Nd2O2Te (neodymium oxytelluride) (#139) / r2SCAN + spin-orbit coupling / undoped Seebeck coefficient (900 K) 724 μV/K
SnSiP3 (#62) / r2SCAN + spin-orbit coupling (remark: The undoped crystal's own electrons and holes change the coefficient by 10 μV/K or more up to 10²¹ per cm³ at 300 K, up to 10²¹ at 600 K and up to 10²¹ at 900 K, and the second set's often at heavier doping and lower temperature too. Those values, of which some even have their sign reversed, hang on the overlap, and on giving electrons and holes the same relaxation time. r2SCAN can close a real gap. HSE06 gives these bands no gap) / undoped Seebeck coefficient (a, 300 K) 8 μV/K / undoped Seebeck coefficient (a, 600 K) 12 μV/K / undoped Seebeck coefficient (a, 900 K) 16 μV/K / undoped Seebeck coefficient (b, 300 K) -7 μV/K / undoped Seebeck coefficient (b, 600 K) -13 μV/K / undoped Seebeck coefficient (b, 900 K) -18 μV/K
Sn2O3 (ditin trioxide) (#12) / r2SCAN + spin-orbit coupling / undoped Seebeck coefficient (900 K) -433 μV/K
CaTi2SnO6 (#38) / r2SCAN + spin-orbit coupling / undoped Seebeck coefficient (a, 900 K) -709 μV/K / undoped Seebeck coefficient (b, 900 K) -245 μV/K / undoped Seebeck coefficient (c, 900 K) 1211 μV/K
Mg2Cd3TeS4 (#119) / HSE06 + spin-orbit coupling / undoped Seebeck coefficient (900 K) -451 μV/K
Zr2Ni2AlSb (#122) / HSE06 + spin-orbit coupling / undoped Seebeck coefficient (600 K) -378 μV/K / undoped Seebeck coefficient (900 K) -299 μV/K
AgHg2InTe4 (#121) / HSE06 + spin-orbit coupling / undoped Seebeck coefficient (300 K) -338 μV/K / undoped Seebeck coefficient (600 K) -170 μV/K / undoped Seebeck coefficient (900 K) -119 μV/K
Ag2CdGeS4 (Pmn21) / r2SCAN + spin-orbit coupling (remark: The undoped crystal's own electrons and holes change the coefficient by 10 μV/K or more up to 10¹⁸ per cm³ at 900 K, and the second set's often at heavier doping and lower temperature too. Those values hang on the gap, and on giving electrons and holes the same relaxation time. r2SCAN usually makes a gap too narrow. HSE06 gives these bands a gap of 1.75 eV) / undoped Seebeck coefficient (a, 600 K) -436 μV/K / undoped Seebeck coefficient (a, 900 K) -314 μV/K / undoped Seebeck coefficient (b, 600 K) -800 μV/K / undoped Seebeck coefficient (b, 900 K) -548 μV/K / undoped Seebeck coefficient (c, 600 K) -806 μV/K / undoped Seebeck coefficient (c, 900 K) -545 μV/K
D023 Pd3In / r2SCAN + spin-orbit coupling (remark: The undoped crystal's own electrons and holes change the coefficient by 10 μV/K or more up to 10²¹ per cm³ at 300 K, up to 10²¹ at 600 K and up to 10²¹ at 900 K, and the second set's often at heavier doping and lower temperature too. Those values, of which some even have their sign reversed, hang on the overlap, and on giving electrons and holes the same relaxation time) / undoped Seebeck coefficient (300 K) 5 μV/K / undoped Seebeck coefficient (600 K) 0 μV/K / undoped Seebeck coefficient (900 K) -12 μV/K
LiYbAlF6 (#163) / r2SCAN + spin-orbit coupling (remark: The undoped crystal's own electrons and holes change the coefficient by 10 μV/K or more up to 10²¹ per cm³ at 300 K, up to 10²¹ at 600 K and up to 10²¹ at 900 K, and the second set's often at heavier doping and lower temperature too. Those values, of which some even have their sign reversed, hang on the overlap, and on giving electrons and holes the same relaxation time. r2SCAN can close a real gap; The holes are so heavy that they may hop rather than move in bands, which the calculation assumes) / undoped Seebeck coefficient (a, 300 K) -38 μV/K / undoped Seebeck coefficient (a, 600 K) -49 μV/K / undoped Seebeck coefficient (a, 900 K) -59 μV/K / undoped Seebeck coefficient (c, 300 K) -34 μV/K / undoped Seebeck coefficient (c, 600 K) -56 μV/K / undoped Seebeck coefficient (c, 900 K) -63 μV/K
W3MoSe4S4 (P3m1) / HSE06 + spin-orbit coupling / undoped Seebeck coefficient (600 K) -249 μV/K / undoped Seebeck coefficient (900 K) -205 μV/K
PbTe (P63/mmc) / HSE06 + spin-orbit coupling / undoped Seebeck coefficient (600 K) 4 μV/K / undoped Seebeck coefficient (900 K) 2 μV/K
CuAuAl2O4 (#187) / r2SCAN + spin-orbit coupling (remark: The undoped crystal's own electrons and holes change the coefficient by 10 μV/K or more up to 10¹⁸ per cm³ at 900 K, and the second set's often at heavier doping and lower temperature too. Those values hang on the gap, and on giving electrons and holes the same relaxation time. r2SCAN usually makes a gap too narrow. HSE06 gives these bands a gap of 2.11 eV) / undoped Seebeck coefficient (a, 900 K) 458 μV/K / undoped Seebeck coefficient (c, 900 K) -809 μV/K
SnP2S6 (#146) / r2SCAN + spin-orbit coupling / undoped Seebeck coefficient (a, 900 K) -43 μV/K / undoped Seebeck coefficient (c, 900 K) -654 μV/K
NbCoSi (Pnma) / r2SCAN + spin-orbit coupling (remark: The undoped crystal's own electrons and holes change the coefficient by 10 μV/K or more up to 10²¹ per cm³ at 300 K, up to 10²¹ at 600 K and up to 10²¹ at 900 K, and the second set's often at heavier doping and lower temperature too. Those values, of which some even have their sign reversed, hang on the overlap, and on giving electrons and holes the same relaxation time) / undoped Seebeck coefficient (300 K) 9 μV/K / undoped Seebeck coefficient (600 K) 3 μV/K / undoped Seebeck coefficient (900 K) -2 μV/K
CuBe2GaTe4 (#121) / r2SCAN + spin-orbit coupling (remark: The undoped crystal's own electrons and holes change the coefficient by 10 μV/K or more up to 10¹⁸ per cm³ at 900 K, and the second set's often at heavier doping and lower temperature too. Those values hang on the gap, and on giving electrons and holes the same relaxation time. r2SCAN usually makes a gap too narrow. HSE06 gives these bands a gap of 1.37 eV) / undoped Seebeck coefficient (600 K) -44 μV/K / undoped Seebeck coefficient (900 K) -16 μV/K